Calculated properties

Al2 Ta1 Zn1 [P4/mmm]
functional: r2SCAN meta-GGA
unit cell volume (Z = 1): 60.94 Å³

Sc4BiSe2 [Cmcm]
functional: r2SCAN meta-GGA
unit cell volume (Z = 4): 636.2 Å³

Ge4 Ir3 [R-3m]
functional: DFT (PBEsol)
unit cell volume (hexagonal axes, Z = 3): 347.3 Å³

Be3 Si1 W2 [P63/mmc]
functional: r2SCAN meta-GGA
unit cell volume: 130.7 Å³
number of atoms in the cell: 12